We ran PET-OMAD-S (machine-learned potential) on tetragonal PdInAgCu (P4mm) (remark: doubtful: the cell is unstable against strain in DFT) and found that its elastic constant C11 is 107.2 GPa, its elastic constant C12 is 126.3 GPa, its elastic constant C13 is 110.2 GPa, its elastic constant C33 is 156.8 GPa and its elastic constant C44 is 40.69 GPa.